Computed values

Calculations on montroydite (HgO) with HSE06 hybrid DFT yield a calculated largest energy gap near the Fermi level of 2.387 eV and a calculated energy separation between the highest filled and lowest empty states of 2.387 eV. Experimentally, it has a band gap of 2.21 eV (300 K).